r2SCAN run on LaRhGe2 (space group Cmcm, #63) finished: number of electrons in occupied 4s states per Ge atom = 1.4, occupied Ge 4s band centre relative to EF = -8.84 eV, number of electrons in occupied 4p states per Ge atom = 2.7, occupied Ge 4p band centre relative to EF = -3.01 eV